DFT results

orthorhombic Sc₅Sb₂As [#62] was studied in r2SCAN meta-GGA, where its J_s equals 0.042 T and its spin polarization at E_F equals -1 %.
Within r2SCAN with HSE06 band edges, wurtzite aluminum arsenide is found to have a p-type doping limit above the VBM of -0.58 eV and an n-type doping limit below the CBM of -0.14 eV.
Within r2SCAN meta-GGA, monoclinic Lu₂OS₂ [#14] (at 10 GPa) is found to have an orientationally averaged effective hole mass (harmonic average) of 0.705 mₑ.
Within r2SCAN meta-GGA, the (101̄0) hexagonal diiron silicide surface [#189] (outermost layer Fe, subsurface Si, Fe and Fe₂Si) is found to have a half the trace of the surface stress tensor (tensile positive) of 2.9 N/m.